First-principles data

crystal  space group  functional  unit cell volume [Å³]  number of formula units Z  volume per atom [Å³]
tetragonal yttrium rhenium boride (YRe4B4)  No. 86  DFT-r2SCAN  230.6  2  12.81